{"formula": "AsBrCl4", "sg": "P-43m", "xc": "rev-vdW-DF2", "unit-cell volume (6 atoms) [Å³]": 205.2}
{"formula": "Ag2TeS4", "sg": "C2", "xc": "GGA-PBE", "cell volume (28 atoms) [Å³]": 874.2}
{"formula": "Cs2Tl3I7", "sg": "P4/mmm", "xc": "r2SCAN+rVV10", "volume of the unit cell (Z = 1) [Å³]": 515.2, "volume per atom [Å³]": 42.93}
{"formula": "Ti2V8Cd2Al4C5", "sg": "P-3m1", "xc": "r²SCAN", "cell volume [Å³]": 267.8, "number of formula units Z": 1}
{"formula": "Ba2CoPO6", "sg": "Fm-3m", "xc": "GGA-PBEsol", "unit cell volume (Z = 4) [Å³]": 459.2}
{"formula": "Pt6ZnIn", "sg": "P4/mmm", "xc": "GGA-PBE", "unit cell volume (8 atoms) [Å³]": 127.1}
{"formula": "WMoO6", "sg": "P4cc", "xc": "GGA-PBE", "unit cell volume [Å³]": 223.4, "number of formula units Z": 2}
{"formula": "LaRh3B2", "sg": "P6/mmm", "xc": "r²SCAN", "cell volume (Z = 1) [Å³]": 81.84}
{"formula": "RuAlGa", "sg": "Fdd2", "xc": "HSE", "unit cell volume [Å³]": 329.6, "number of atoms in the cell": 24}
{"formula": "K3ZnW2O9", "sg": "Cmme", "xc": "r2SCAN+U", "unit cell volume (Z = 4) [Å³]": 1141, "volume per atom [Å³]": 19.02}
{"formula": "LiEuVF6", "sg": "C2/c", "xc": "r2SCAN+U", "conventional cell volume [Å³]": 477.4, "number of atoms in the cell": 36, "volume per atom [Å³]": 13.26}
{"formula": "fluorite-type CuAl2", "sg": "Fm-3m", "xc": "r2SCAN+SOC", "cell volume [Å³]": 188.6, "number of formula units Z": 4}
{"formula": "B2O2S", "sg": "P63/mcm", "xc": "r²SCAN", "volume of the unit cell [Å³]": 486.6, "number of formula units Z": 6}
{"formula": "B2 CsCl", "xc": "GGA-PBEsol", "cell volume V (Z = 1) [Å³]": 67.07}
{"formula": "Pb6CdS7", "sg": "I4/mmm", "xc": "LC-ωPBE", "conventional cell volume (Z = 2) [Å³]": 729.9}
{"formula": "CdCrRh4Ga2", "sg": "P4/mmm", "xc": "r²SCAN", "cell volume V (8 atoms) [Å³]": 113.7}
{"formula": "RhNbSe2Te2", "sg": "Pm", "xc": "r2SCAN+D3(BJ)", "cell volume V [Å³]": 143.8, "number of formula units Z": 1}
{"formula": "MgGa2SiAs4", "sg": "Fmm2", "xc": "PET-OMAD-S (machine-learned potential)", "volume of the unit cell [Å³]": 739.3, "number of atoms in the cell": 32}
{"formula": "cubic CaGeO3 perovskite", "sg": "Pm-3m", "xc": "GGA-PBEsol", "unit-cell volume (5 atoms) [Å³]": 52.24}
{"formula": "rocksalt ScC", "xc": "GGA-PBE", "cell volume (Z = 4) [Å³]": 102.4, "volume per atom [Å³]": 12.80}
{"formula": "Co2AuCuN", "sg": "P4/mmm", "xc": "PET-OMat-S (machine-learned potential)", "remark": "not the ground state", "unit cell volume (Z = 1) [Å³]": 57.59}
{"formula": "Y4MgAg3", "sg": "Pmmm", "xc": "r²SCAN", "cell volume [Å³]": 197.0, "number of atoms in the cell": 8}
{"formula": "Ta2Co3Si", "sg": "P6_3/mmc", "xc": "GGA-PBEsol", "volume of the conventional unit cell [Å³]": 148.6, "number of atoms in the cell": 12}
{"formula": "B2O3-II", "xc": "PET-OMAD-S (machine-learned potential)", "volume of the conventional unit cell [Å³]": 150.0, "number of atoms in the cell": 20}